Computed values

According to r2SCAN, Ca6Ag5Ge (Cmmm) has a cell volume of 593.0 Å³, a number of formula units Z of 2 and a volume per atom of 24.71 Å³.
According to r2SCAN, NaYOsH₆ (sodium yttrium osmium hydride) (F4̄3m) has a unit cell volume of 347.2 Å³, a number of formula units Z of 4 and a volume per atom of 9.645 Å³.